DFT results

* AlTi4N3 MAX phase, partner: Ni(111): a learned potential, on a structure that it relaxed and DFT didn't ML force field W_adh for the interface with Ni(111) (MLFF-optimised structure, not re-optimised by DFT) 1.58 J m-2, wetting ratio W_ad/2γ with Ni(111) (ML potential at its own optimized geometry, not DFT-optimized) 0.33, γ_int with Ni(111) (MLIP energy and relaxation, not DFT-relaxed) 3.01 J m-2